Simulation summary

zinc-blende BeSe (space group F-43m), -1.2% biaxial strain in the (111) plane by AM05 -> energy relative to the unstrained structure 2.878 meV/atom, ⟨σ_∥⟩ (tension positive) -2.338 GPa
Ag3AuTeSe (space group R3), -1.6% biaxial strain in the (0001) plane by DFT (r2SCAN) -> energy relative to the unstrained structure 3.339 meV/atom, ⟨σ_∥⟩ (tension positive) -1.398 GPa
Cd3Hg2Se5 (space group I-4m2), +2% uniaxial strain along [100] by DFT (LDA) -> energy relative to the unstrained structure 1.505 meV/atom, uniaxial stress (tension positive) 0.884 GPa
Au8Ag (space group I4/mmm), -0.5% uniaxial strain along [110] by PET-OMat-S (machine-learned potential) (remark: doubtful: it relaxed to a cell whose proportions differ from the given one's by over 8%) -> energy relative to the unstrained structure 0.074 meV/atom, uniaxial stress (tension positive) -0.186 GPa